Computed values

Q: What does PBEsol give for ZrTiF₆ (Fm3̄m, cubic) (remark: not the ground state)?
A: The total spin moment per formula unit is 2.0 μB.

Q: What does rSCAN give for LaMnSi (P4/nmm)?
A: The net moment m per formula unit is 1.97 μ_B.

Q: What does r²SCAN give for Np4PuS10 (I4/m)?
A: The total magnetic moment per formula unit is 16.00 μB.

Q: What does PBEsol give for LaTi₇O₁₂ (Im3̄, cubic) (remark: another spin order may be lower)?
A: The magnetic moment per formula unit is 5.51 μB.

Q: What does PBEsol+SOC give for Zr₆Fe₇ (R3̄m, rhombohedral) (remark: other calculations of this phase find no net moment)?
A: The magnetic moment is 8.26 μB per formula unit.

Q: What does r2SCAN+rVV10 give for Gd6Zn23 (Fm-3m)?
A: The net magnetic moment is 0.00 μB/formula unit.

Q: What does HSE06 give for La2NiS4 (I4/mmm) (remark: another spin order may be lower)?
A: The net moment m per formula unit is 0.71 μ_B.

Task: estimate the r²SCAN result for ThAl₂ (I4₁/amd, tetragonal).
Answer: magnetic moment per formula unit 0.00 μB

Task: estimate the r2SCAN+rVV10 result for Rb₃InSb₂ (Ibam, orthorhombic).
Answer: total magnetic moment per formula unit 0.00 μB

Task: estimate the HSEsol result for Pt₂Ni₃ (I4/mmm, tetragonal).
Answer: net magnetic moment 3.56 μB per formula unit

Task: estimate the r²SCAN result for Nb₃V₃Sn₂ (Pmm2, orthorhombic).
Answer: magnetic moment 0.18 μB/formula unit

Task: estimate the PBEsol result for VHfZrNbO₈ (I4̄, tetragonal) (remark: another spin order may be lower).
Answer: magnetic moment 2.00 μB per formula unit

Task: estimate the r²SCAN result for SrZr₃N₄ (C2/m, monoclinic).
Answer: total magnetic moment 0.00 μB per formula unit

Task: estimate the PBE0 result for Ti₃GeO₈ (P2/m, monoclinic).
Answer: magnetic moment 0.00 μB per formula unit

Task: estimate the r²SCAN result for ThPdSi (I4₁md, tetragonal).
Answer: net moment 0.00 μB/formula unit

Q: What does r²SCAN give for TaNb7Si8O32 (I-42m) (remark: the magnetic order is undecided)?
A: The net moment m per formula unit is 0.00 μ_B.

Q: What does r2SCAN+rVV10 give for Ni₂ZrS₄ (P2/m, monoclinic)?
A: The magnetic moment is 0.00 μB/formula unit.

Q: What does HSE06 give for K₂LaNpO₆ (I4/m, tetragonal)?
A: The magnetic moment is 0.00 μB per formula unit.

Task: estimate the r2SCAN+rVV10 result for K₂Ag₃Cd (P6₃/mmc, hexagonal).
Answer: magnetic moment per formula unit 0.00 μB

Q: What does r²SCAN give for Tl₂Ga₂SeS₃ (C2/c, monoclinic)?
A: The magnetic moment is 0.00 μB per formula unit.

Task: estimate the HSEsol result for MgCd₃S₄ (P4̄3m, cubic).
Answer: total magnetic moment per formula unit 0.00 μB

Q: What does PBEsol give for YMoO₃ (Pnma, orthorhombic) (remark: not the ground state)?
A: The net moment per formula unit is 0.73 μB.

Task: estimate the PBEsol result for Ca₅Y₇Cu₆Si₆ (P3̄m1, trigonal).
Answer: net magnetic moment 0.00 μB/formula unit

Q: What does r2SCAN+rVV10 give for Zn₂ScTe₄ (P3̄m1, trigonal)?
A: The total magnetic moment per formula unit is 0.00 μB.